DFT results

YMn₃Ga₉ (C2/m), uniaxially strained by +1.5% along [001] by PBEsol+DMFT => largest lasting moment of a d shell in the paramagnet 1.630 μB, largest instantaneous moment of a d shell 2.466 μB, mass enhancement of the quasiparticles 2.689